Computed values

compound  symmetry  theory  absorption threshold for vertical transitions at α = 1 μm⁻¹ [eV]  theoretical onset–gap separation (E$_{onset}$ − E$_{gap}$) [eV]  absorption threshold for vertical transitions at α = 10 μm⁻¹ [eV]  α$_{dir}$(589 nm) [per μm]  maximum theoretical PV efficiency for a 0.5-micrometer-thick absorber (direct absorption only) [%]
TlAcS2  R-3m  r²SCAN+rVV10 shifted to the HSE06 gap  3.31  0.46  3.92  0.00  3.4
Cs$_{2}$Rb$_{3}$TlBr$_{6}$  C2/m, monoclinic  r²SCAN+rVV10 shifted to the HSE06 gap  4.83  0.05  5.35  0.00  0.0
olivine-type CaMnSiO$_{4}$  -  r²SCAN+U shifted to the HSE06 gap  5.26  1.04  6.73  0.00  0.0
Rb$_{3}$AgF$_{6}$  P2$_{1}$/c, monoclinic  r²SCAN shifted to the HSE06 gap  3.08  0.00  3.11  0.00  1.0
InNb(PO4)2  C2/m  r²SCAN shifted to the HSE06 gap  2.96  0.23  4.26  0.00  5.3
NaAgTcF6  P-31c  r²SCAN shifted to the HSE06 gap  4.08  0.06  4.17  0.00  0.0
BaZnFeF$_{7}$  P2$_{1}$/c, monoclinic  r²SCAN+U shifted to the HSE06 gap  5.09  0.00  6.46  0.00  0.0
C$_{7}$H$_{2}$NBr$_{3}$  P2$_{1}$/m, monoclinic  r²SCAN+rVV10 shifted to the HSE06 gap  4.09  0.12  4.17  0.00  0.0